Formula; Symmetry; Case; Theory; Remark; Result
trigonal Mo2 S3 Se3 W1; P3m1; Ta at the Mo position (next to 3 S and 3 Se), 1/8 substitution; LDA; doubtful: it includes the strain energy of another functional's geometry; substitution energy -0.38 eV
cubic Fe-Pd-Al compound Fe3Pd4Al8; Pm-3m; double counting: fixed, bands: pbesol, kelvin: 600; PBEsol+DMFT at 600 K with a fixed double counting, paramagnetic; -; "paramagnet's gap by DMFT 0.0 eV; mass enhancement by DMFT 2.17; electronic heat capacity coefficient γ by DMFT, per formula unit 60.2 mJ/(mol K²); paramagnet's largest lasting local moment along one axis by DMFT 0.82 μB; largest instantaneous local moment along one axis by DMFT 1.78 μB"
K3Sb2; C2/c; -; r2SCAN+rVV10; -; "mean Bader charge (K) 0.74 e; mean Bader charge (Sb) -1.11 e"
non-crystalline La0.4Hf0.33Al0.27O1.665; -; -; r2SCAN+rVV10; a learned potential made the glass; "electronic dielectric constant 3.90; static dielectric constant 21.3"